Simulation summary

calcium bismuth ruthenium oxide CaBi3Ru4O14 (space group C2, #5) by DFT-r2SCAN -> Fermi-level density of states 0.21 per eV per atom
strontium tin oxide Sr2SnO4 (space group Cmce, #64), substitutional chlorine on the oxygen site, Wyckoff site 8f, x = 0, y = 0.16, z = 0.05 by r2SCAN with HSE06 band edges -> unpaired electron count at charge +1 0.00, unpaired electron count at charge 0 1, unpaired electron count at charge -1 0.00
K2AgSnF8 (space group P-1) by DFT-r2SCAN -> formation energy relative to the convex hull 62 meV/atom, E_coh per atom 3.75 eV/atom, mass per unit volume 3.62 g/cm³, formation energy with SOC -2.510 eV/atom
intermetallic Hf4Co (space group I4/m, #87), external pressure of 6 GPa by DFT-PBEsol -> volume 18.0 Å³ per atom
barium yttrium iron oxide Ba2YFe3O8 (space group P4/mmm, #123), 300 K by r2SCAN+U -> phonon thermal conductivity in the a direction inside one 100 nm grain 4.1 W/m-K, lattice thermal conductivity along the b axis within a single 100 nm grain 4.1 W/m-K, lattice thermal conductivity κL of an individual 100 nm crystallite along the c axis 1.7 W/m-K
1L MoSe2 on a Mo(111) electrode by r2SCAN+rVV10 with HSE06 band edges (remark: this method failed a lab check: a barrier's change between two contacts, against spectra) -> electron Schottky barrier 0.756 eV, hole Schottky barrier 1.05 eV
C15H13FN2O (space group C2, #5) by r2SCAN+rVV10 -> formation energy relative to the convex hull 225 meV/atom, E_coh per atom 5.12 eV/atom, mass per unit volume 1.41 g/cm³
alpha-Ta2C by vdW-DF3-opt2 -> N(E) within ~0.2 eV of EF 0.241 states/eV per atom, avg. Fermi velocity vF 4.494 10⁵ m/s